- YAu<sub>2</sub>Al<sub>2</sub> (I4/mmm, no. 139): r2SCAN+D3(BJ) conventional cell volume (10 atoms) 193.3 Å³, volume per atom 19.33 Å³
- Ni<sub>5</sub>Ga<sub>6</sub> (Immm, no. 71): r2SCAN conventional cell volume (Z = 2) 277.6 Å³
- Bi<sub>2</sub>ZnTiO<sub>6</sub> (I4mm, no. 107): r2SCAN+U conventional cell volume (Z = 2) 266.6 Å³
- Na6NiB4O10 (P-1): PBE+U conventional cell volume 278.7 Å³, number of formula units Z 1, volume per atom 13.27 Å³
- KCdSn (P6<sub>3</sub>/mmc, no. 194): r2SCAN+rVV10 conventional cell volume (Z = 2) 200.8 Å³
- BaWO<sub>4</sub> (I-42m, no. 121): HSE06 conventional cell volume (Z = 2) 228.0 Å³
- CdZn<sub>6</sub>S<sub>7</sub> (R3m, no. 160): PBE0 conventional cell volume (hexagonal axes) 866.5 Å³, number of atoms in the cell 42
- Sc<sub>2</sub>GaN<sub>3</sub> (P-3m1, no. 164): SevenNet-l3i5 (machine-learned potential) conventional cell volume (Z = 1) 65.66 Å³
- Ga<sub>2</sub>SiS<sub>5</sub> (Pc, no. 7): r2SCAN+rVV10 conventional cell volume (64 atoms) 1379 Å³
- PbCu<sub>2</sub>SiSe<sub>2</sub>Te<sub>2</sub> (C2, no. 5): PET-MAD-S 1.6 (machine-learned potential) conventional cell volume (Z = 2) 417.3 Å³
- WPN3 (Amm2): MACE-MPA-0 (machine-learned potential) conventional cell volume (Z = 2) 135.7 Å³
- Ti<sub>6</sub>C<sub>3</sub>S<sub>2</sub> (C2/m, no. 12): HSEsol conventional cell volume (Z = 2) 278.6 Å³, volume per atom 12.66 Å³